Calculated properties

Task: estimate the r2SCAN result for orthorhombic-I zirconia (Pbca).
Answer: ε_inf 5.08, ionic dielectric constant 19.3, refractive index (RI) 2.25, birefringence δ 0.067, normal-incidence reflectivity from ε∞ 0.148 and electronic polarizability αe 4.66 Å³ per formula unit
When ZrO2 (baddeleyite, P21/c) is measured, the size of the birefringence is 0.07 (single crystal, at 589 nm). When ZrO2 (phase not stated) is measured, the electronic permittivity is 4.8 (refractive index squared) and the refractive index is 2.2 (mean index).